hexagonal Sc₃Zr₃RuTe₂ [No. 189] by r2SCAN -> absolute value of the nuclear quadrupole coupling constant of zirconium 24.7 MHz, highest pure quadrupole resonance frequency of zirconium 7.22 MHz, EFG Vzz (Ru) 17.2 ×10²¹ V/m², quadrupole asymmetry parameter for ruthenium 0.00, absolute value of the nuclear quadrupole coupling constant of ruthenium 191 MHz, highest pure quadrupole resonance frequency of ruthenium 57.4 MHz
rhombohedral Sr₂Pd₃Cu [No. 166] by r2SCAN -> absolute value of the nuclear quadrupole coupling constant of palladium 203 MHz, highest pure quadrupole resonance frequency of palladium 58.5 MHz, EFG Vzz (Cu) -5.39 ×10²¹ V/m², quadrupole asymmetry parameter for copper 0.00, absolute value of the nuclear quadrupole coupling constant of copper 28.7 MHz, highest pure quadrupole resonance frequency of copper 14.3 MHz